First-principles data

[r2SCAN] tetragonal PdAgAu2 (No. 123): λ at the reflectance dip = 500 nm, dip reflectance = 47 %
[r2SCAN with HSE06 band edges] tetragonal Y2O2Te (No. 139), native Y interstitial, growth conditions most conducive to defect formation (remark: further charges may be stable): E_f(q = +3, E_F = E_VBM) = 1.81 eV, E_f(q = +2, E_F = E_VBM) = 2.56 eV, E_f(q = +1, E_F = E_VBM) = 4.01 eV
[HSE06] monoclinic Sb4(P2Se6)3 (No. 14), vacancy on the Se sublattice, 4e site (0.13, 0.15, 0.06): (+2/0) defect level above the top of the valence band = 0.39 eV, (+2/0) defect level below the bottom of the conduction band = 1.68 eV, acceptor ionization energy (0/-1) = 1.80 eV, (0/-1) defect level below the bottom of the conduction band = 0.27 eV, (-1/-2) defect level above the top of the valence band = 1.86 eV, (-1/-2) defect level below the bottom of the conduction band = 0.21 eV
[PET-OMat-S (machine-learned potential)] monoclinic BaV2O5 (No. 12): average volume per atom = 12.8 Å³ per atom
[r2SCAN+rVV10] rhombohedral FrAcPo2 (No. 166): m_h* (ab plane) = 0.58 m_0, c-axis hole effective mass = 2.5 m_0
[r2SCAN] Ba11In6O3 (I4/mcm), at 300 K (remark: metallic, and in good metals electrons carry most of the heat; the lattice part leaves out scattering by electrons, so may be too high): a-axis lattice thermal conductivity = 0.61 W m-1 K-1, b-direction phonon thermal conductivity k_ph = 0.61 W m-1 K-1, LTC along the c-axis = 0.65 W m-1 K-1
[HSE06] Tl3BiNp2O9 (P-3m1): calculated band gap = 2.57 eV
[r2SCAN+rVV10] Mo0.744W0.256S2 (R3m), random alloy: mixing enthalpy = -1.2 meV atom⁻¹, regular-solution coefficient of the mixing energy = -0.020 eV per shared site, density = 5.60 g cm⁻³, (V − V_Vegard)/V_Vegard = 0.1 %
[rVV10] fcc Ar (No. 225), pressurized to 4 GPa: CBM effective mass = 0.46 m_0 [measured: Ar (solid, Fm-3m) at ambient pressure: electron mass = 0.5 m_e (from Wannier series of Xe impurity, impurity exciton spectra)]
[r2SCAN] orthorhombic Y2MgSn2 (No. 71): Fermi-level density of states = 0.52 per eV per atom
[r2SCAN] tetragonal PdPt2Al2 (No. 127): Im ε_inter at ħω = 0.5 eV = 58, Im ε_inter at ħω = 0.75 eV = 36, Im ε_inter at ħω = 1 eV = 27, Im ε_inter at ħω = 1.25 eV = 21, Im ε_inter at ħω = 1.5 eV = 19, Im ε_inter at ħω = 2 eV = 18
[PBEsol] tetragonal La2FeGaC (No. 123), with the lattice vectors of Sc2FeGaC: total magnetic moment per atom = 0.00 μB per atom
[r2SCAN] RbZn13 (Fm-3c): average volume per atom = 16.3 Å³ per atom
[PET-OMAD-S (machine-learned potential)] SnSeTe, sheet (remark: doubtful: it includes the strain energy of another functional's geometry): formation enthalpy = -0.18 eV/atom
[LDA (VWN)] HfNb2Sb (Cmcm): average DOS within approximately ±0.4 eV of the Fermi level = 0.744 states/eV per atom
[r2SCAN + SOC] In2F3 (C2/m), holes: S (300 K, doping 1e+18 cm⁻³) = 527 μV/K, S (300 K, doping 1e+19 cm⁻³) = 331 μV/K, S (300 K, doping 1e+20 cm⁻³) = 150 μV/K, S (300 K, doping 1e+21 cm⁻³) = 36 μV/K
[r2SCAN+rVV10 shifted to the HSE06 gap] rhombohedral NaTl2AsCl6 (No. 148): n(0) = 2.07, high-frequency dielectric constant ε_∞ = 4.29, refractive index at 589 nm = 2.15, double refraction at long wavelengths = 0.006, birefringence value (Δn) at λ = 589 nm = 0.003, V-number = 18
[r2SCAN] tetragonal HfZr2NbO (No. 123): Im ε_inter at ħω = 0.5 eV = 38, Im ε_inter at ħω = 0.75 eV = 46, Im ε_inter at ħω = 1 eV = 47, Im ε_inter at ħω = 1.25 eV = 44, Im ε_inter at ħω = 1.5 eV = 29, Im ε_inter at ħω = 2 eV = 23
[PBEsol] rhombohedral Ti2PtNiSi2 (No. 160), [11-20] axis strained uniaxially by +2.4%: median optical transition energy = 2.626 eV, E_strained − E_unstrained = 5.688 meV atom⁻¹, stress along the uniaxial loading direction (positive for tension) = 5.145 GPa
[r2SCAN] orthorhombic PrMnB4 (No. 55): first-neighbor distance r(B–B) = 1.72 Å, Mn–B nearest-neighbor distance = 2.31 Å, Pr–B nearest-neighbor distance = 2.71 Å
[r2SCAN + SOC] orthorhombic Sr3PtSb2 (No. 62): spin-orbit-induced spin splitting in the valence band = 0.00 meV, spin-splitting coefficient α_VB = 0.00 eV Å, spin splitting Δ_CB = 0.00 meV, spin-splitting coefficient α for conduction electrons = 0.00 eV Å
[r2SCAN] monoclinic AuSe (No. 15): EFG V_zz (Se) = 13.0 ×10²¹ V/m², η_Q(Se) = 0.15
[HSE06] monoclinic AgMg2InSe4 (010) (No. 8), AgMg2InSe4 termination above AgMg2InSe4, from the bulk band edges: surface electron affinity (EA) = 4.66 eV
[r2SCAN+rVV10 with HSE06 band edges] trigonal MoSeS (No. 164), F atom occupying a Se lattice site: emission FWHM at 300 K for electron capture in charge state +1 = 0.30 eV
[r2SCAN] YFeCoB2 (I-4m2): worst-axis ρ_0λ = 47.3 ×10⁻¹⁶ Ω m²
[r2SCAN] monoclinic Ca2Ag2IrO6 (No. 12): ΔE_hull = 70 meV atom⁻¹, E_coh = 4.60 eV/atom, density = 5.45 g cm⁻³, spin-orbit-corrected formation energy per atom = -1.509 eV/atom
[r2SCAN] monoclinic Sc4Nb2Ga3N3 (No. 15): calculated band gap = 0.00 eV
[r2SCAN] SrNiZn3 (Pm-3m): Im ε_inter at ħω = 0.5 eV = 3.2, Im ε_inter at ħω = 0.75 eV = 1.9, Im ε_inter at ħω = 1 eV = 13, Im ε_inter at ħω = 1.25 eV = 18, Im ε_inter at ħω = 1.5 eV = 9.5, Im ε_inter at ħω = 2 eV = 13
[r2SCAN] tetragonal FeRh3 (No. 139): worst-axis ρ_0λ = 22.7 ×10⁻¹⁶ Ω m²
[r2SCAN+U] 6H-CsNiF3: electron mass m* in the basal (ab) plane = 4.5 m_0, electron effective mass along c = 21 m_0
[r2SCAN with HSE06 band edges] monoclinic Li2Ti6O13 (No. 12), N atom occupying an O lattice site, site multiplicity 4, Wyckoff letter i, coordinates 0.3, 0, 0.57 (remark: further charges may be stable): emission FWHM at 300 K for electron capture in charge state 0 = 0.71 eV
[r2SCAN] trigonal Li2IrF6 (No. 162): largest atomic magnetic moment = 0.51 Bohr magnetons, magnetization = 0.00 T, min(E_non-FM) − E_FM = -5 meV per magnetic atom